| compound | space group | functional | number of electrons outside the atoms per formula unit |
|---|---|---|---|
| Ca8P2N3 | C2/m | r2SCAN | 0.35 |